Sc2CrVO6 [R3] | r2SCAN+U | shear modulus 76.3 GPa | elastic modulus 204 GPa | lateral contraction ratio ν 0.33 | density ρ 4.48 g/cm3 | bulk modulus −V(∂P/∂V) 201 GPa | universal anisotropy index (5G_V/GR + KV/KR − 6) 0.17
TaPt3 [Pmmn] | HSE06 | θD from the mean sound velocity 293.3 K
Rh5GaAl2 [Pbam] | r2SCAN | real permittivity ε′ at 633 nm -1.5 | optical dielectric constant (imaginary part, 633 nm) 25
amorphous In2O3-ZnO-ZrO2 (30.7 mol% In2O3 and 30.1 mol% ZrO2, balance ZnO) | r2SCAN+rVV10 (remark: a learned potential made the glass) | electronic contribution to the dielectric constant 4.39 | total static dielectric constant 18.7